Task: estimate the HSE06 result for V_{B}^0 (site 1 of 2) in B4 Co4 Mg1 Sc1 (P4/mmm) (40-atom simulation cell).
Answer: density of electronic states g(E) within roughly 0.4 eV on either side of the Fermi level 0.236 states/eV per atom

Task: estimate the LDA result for In_{Ge} in Ca1 Ge1 P1 Rh2 (I4mm) (doped with 20% indium).
Answer: density of electronic states g(E) within roughly 0.4 eV on either side of the Fermi level 0.482 states/eV per atom

Task: estimate the r²SCAN+rVV10 result for Ag_{Zn}^0 in Ag3 Al6 Zn1 (P-3m1) (40-atom simulation cell).
Answer: density of electronic states g(E) within roughly 0.4 eV on either side of the Fermi level 0.299 states/eV per atom

Q: What does PBEsol give for Lu2Sc2In2O (Fmmm) (remark: doubtful: it relaxed to a cell whose proportions differ from the given one's by over 8%)?
A: The density of electronic states g(E) within roughly 0.4 eV on either side of the Fermi level is 0.512 states/eV per atom.

Q: What does rMS-RPBEl give for Al3 Au1 Ni4 (P4/mmm)?
A: The density of electronic states g(E) within roughly 0.4 eV on either side of the Fermi level is 0.477 states/eV per atom.

Task: estimate the HSE06 result for Ba6 C8 Co1 Fe1 (P-1).
Answer: density of electronic states g(E) within roughly 0.4 eV on either side of the Fermi level 0.307 states/eV per atom, spin polarization around the Fermi energy -6.97 % and largest on-site spin moment 2.306 Bohr magnetons

Q: What does HSE06 give for Fe2RhAu (C2/m)?
A: The density of electronic states g(E) within roughly 0.4 eV on either side of the Fermi level is 0.434 states/eV per atom and the spin polarization around the Fermi energy is -58.68 %.

Task: estimate the r²SCAN+D3(BJ) result for Hf2TiSnTe6S2 (P2/m).
Answer: density of electronic states g(E) within roughly 0.4 eV on either side of the Fermi level 0.302 states/eV per atom and energy of mixing ΔE_mix (reference states: Hf2TiSnS8 and Hf2TiSnTe8, both in space group P2/m) 9.044 meV atom⁻¹

Task: estimate the PBEsol result for V_{Co}^0 (10-fold site) in Co9 Si2 Th1 (I41/amd) (24-atom simulation cell).
Answer: density of electronic states g(E) within roughly 0.4 eV on either side of the Fermi level 1.257 states/eV per atom, spin polarization around the Fermi energy -37.86 %, total spin magnetic moment of the cell 14.55 Bohr magnetons and largest on-site spin moment 1.207 Bohr magnetons

Q: What does MS0 give for Ca3 Mg1 Sr1 (Pm-3m)?
A: The density of electronic states g(E) within roughly 0.4 eV on either side of the Fermi level is 0.968 states/eV per atom.

Task: estimate the LDA+SOC result for In3GaB4As6Sb2 (P1).
Answer: density of electronic states g(E) within roughly 0.4 eV on either side of the Fermi level 0.131 states/eV per atom

Task: estimate the r2SCAN result for v_{O}^0 (site 3 of 3) in Mn1 O8 V3 Zn2 (C2/m) (28-atom simulation cell) (remark: doubtful: the cell isn't fully relaxed).
Answer: density of electronic states g(E) within roughly 0.4 eV on either side of the Fermi level 0.237 states/eV per atom, spin polarization around the Fermi energy -12.85 %, total spin magnetic moment of the cell 4.019 Bohr magnetons and largest on-site spin moment 3.650 Bohr magnetons